DFT results

| Crystal | Space group | System | Theory | Average isomer shift relative to InSb [mm/s] |
|---|---|---|---|---|
| GeSb | C2/m | 121Sb Mössbauer parameters | r2SCAN+rVV10 | -1.99 |
| Ca8AuSb5 | I-4 | 121Sb Mössbauer spectrum | r2SCAN+rVV10 | 1.42 |
| KSb3O4Br2 | Amm2 | 121Sb Mössbauer spectrum | r²SCAN | -6.33 |
| calcium copper antimonide (Ca$_4$Cu$_3$Sb$_8$) | P-4m2 | 121Sb Mössbauer parameters | r2SCAN+rVV10 | -0.62 |
| Ba$_2$Sb$_2$O$_7$ | Imma | 121Sb Mössbauer parameters | r²SCAN | 7.70 |
| Sb$_4$PTe$_7$ | P-3m1 | 121Sb Mössbauer parameters | r2SCAN+rVV10 | -5.60 |